DFT results

Task: estimate the r²SCAN result for BaPt2S4 in P21/m (at 300 K).
Answer: median group speed of heat-carrying modes in the direction of best heat conduction 1.5 km s⁻¹ and median phonon lifetime (heat-carrying modes, κ_max direction) 9.5 ps

Q: What does r²SCAN give for Cu₂Na₂Si₄O₁₁ in P-1 (at 300 kelvin)?
A: The median group speed of heat-carrying modes in the direction of poorest heat conduction is 1.5 km s⁻¹ and the median lifetime of phonons carrying heat along the worst-conducting direction is 2.8 ps.

Q: What does r2SCAN+rVV10 give for Tm(OH)2Cl in P21/m (at 300 K)?
A: The median group speed of heat-carrying modes in the direction of best heat conduction is 1.9 km s⁻¹ and the median phonon lifetime (heat-carrying modes, κ_max direction) is 6.5 ps.

Task: estimate the r²SCAN result for AuLaOSe in Cmme (at 300 kelvin).
Answer: median group speed of heat-carrying modes in the direction of poorest heat conduction 1.5 km s⁻¹ and median lifetime of phonons carrying heat along the worst-conducting direction 29 ps

Q: What does r²SCAN give for Bi₂YbO₄Cl in P4/mmm (at 600 kelvin)?
A: The median group speed of heat-carrying modes in the direction of best heat conduction is 2.0 km s⁻¹ and the median phonon lifetime (heat-carrying modes, κ_max direction) is 5.0 ps.

Task: estimate the r2SCAN+U result for chromium antimonate in Cmmm (at 300 kelvin).
Answer: median group speed of heat-carrying modes in the direction of best heat conduction 3.8 km s⁻¹ and median phonon lifetime (heat-carrying modes, κ_max direction) 16 ps

Task: estimate the r2SCAN+rVV10 result for ThNBr in P4/nmm (at 300 K).
Answer: median group speed of heat-carrying modes in the direction of best heat conduction 2.0 km s⁻¹ and median phonon lifetime (heat-carrying modes, κ_max direction) 11 ps

Task: estimate the r²SCAN result for LaOSe in Cmce (at 600 K).
Answer: median group speed of heat-carrying modes in the direction of poorest heat conduction 1.9 km s⁻¹ and median lifetime of phonons carrying heat along the worst-conducting direction 5.7 ps

Q: What does r2SCAN+rVV10 give for germanium phosphide in R3m (at 600 kelvin)?
A: The median group speed of heat-carrying modes in the direction of poorest heat conduction is 1.4 km s⁻¹ and the median lifetime of phonons carrying heat along the worst-conducting direction is 72 ps.

Q: What does r2SCAN+rVV10 give for Sn2WO5 in P21/c (at 300 K)?
A: The median group speed of heat-carrying modes in the direction of poorest heat conduction is 1.2 km s⁻¹ and the median lifetime of phonons carrying heat along the worst-conducting direction is 13 ps.

Task: estimate the r2SCAN+rVV10 result for indium monotelluride in R-3m (at 600 kelvin).
Answer: median group speed of heat-carrying modes in the direction of best heat conduction 1.2 km s⁻¹ and median phonon lifetime (heat-carrying modes, κ_max direction) 25 ps

Task: estimate the r2SCAN+rVV10 result for Bi₂OS₂ in C2/m (at 300 kelvin).
Answer: median group speed of heat-carrying modes in the direction of best heat conduction 1.6 km s⁻¹ and median phonon lifetime (heat-carrying modes, κ_max direction) 6.6 ps

Q: What does r²SCAN give for HfSrTeO₆ in P-31c (at 300 kelvin)?
A: The median group speed of heat-carrying modes in the direction of poorest heat conduction is 1.5 km s⁻¹ and the median lifetime of phonons carrying heat along the worst-conducting direction is 16 ps.

Q: What does r2SCAN+rVV10 give for germanium telluride in Pnma (at 600 kelvin)?
A: The median group speed of heat-carrying modes in the direction of best heat conduction is 1.5 km s⁻¹ and the median phonon lifetime (heat-carrying modes, κ_max direction) is 5.6 ps.

Task: estimate the r2SCAN+rVV10 result for HfIn₃Sc₃Se₈ in R-3m (at 300 kelvin).
Answer: median group speed of heat-carrying modes in the direction of poorest heat conduction 1.2 km s⁻¹ and median lifetime of phonons carrying heat along the worst-conducting direction 8.2 ps

Task: estimate the r2SCAN+rVV10 result for Sm3Au3Bi4 in I-43d (at 600 K).
Answer: median speed of heat-carrying phonons 1.6 km s⁻¹

Q: What does r²SCAN give for PtCuAgO₄ in C2/m (at 600 kelvin)?
A: The median group speed of heat-carrying modes in the direction of best heat conduction is 2.1 km s⁻¹ and the median phonon lifetime (heat-carrying modes, κ_max direction) is 4.1 ps.

Q: What does r2SCAN+rVV10 give for FeTlSe₂ in C2/m (at 300 kelvin)?
A: The median group speed of heat-carrying modes in the direction of poorest heat conduction is 0.75 km s⁻¹ and the median lifetime of phonons carrying heat along the worst-conducting direction is 7.5 ps.

Q: What does r²SCAN give for KAl(CO3)2 in R-3 (at 600 K)?
A: The median group speed of heat-carrying modes in the direction of poorest heat conduction is 2.0 km s⁻¹ and the median lifetime of phonons carrying heat along the worst-conducting direction is 2.9 ps.

Task: estimate the r²SCAN result for Al₂CuAgS₄ in I-42m (at 600 kelvin).
Answer: median group speed of heat-carrying modes in the direction of poorest heat conduction 1.7 km s⁻¹ and median lifetime of phonons carrying heat along the worst-conducting direction 15 ps

Q: What does r2SCAN+rVV10 give for P-copper tungsten sulfide (at 300 kelvin)?
A: The median group speed of heat-carrying modes in the direction of poorest heat conduction is 1.1 km s⁻¹ and the median lifetime of phonons carrying heat along the worst-conducting direction is 38 ps.

Task: estimate the r²SCAN result for ZnSrSbF in P4/nmm (at 300 kelvin) (remark: These force constants put the top of the spectrum at 290 cm⁻¹, where frozen waves give 316, so the fit is doubtful).
Answer: median group speed of heat-carrying modes in the direction of best heat conduction 1.6 km s⁻¹ and median phonon lifetime (heat-carrying modes, κ_max direction) 5.6 ps

Task: estimate the r²SCAN result for potassium copper phosphate in Cmce (at 300 kelvin).
Answer: median group speed of heat-carrying modes in the direction of best heat conduction 2.4 km s⁻¹ and median phonon lifetime (heat-carrying modes, κ_max direction) 5.3 ps

Task: estimate the r2SCAN+rVV10 result for PtS2 in P63mc (at 600 K).
Answer: median group speed of heat-carrying modes in the direction of best heat conduction 2.5 km s⁻¹ and median phonon lifetime (heat-carrying modes, κ_max direction) 28 ps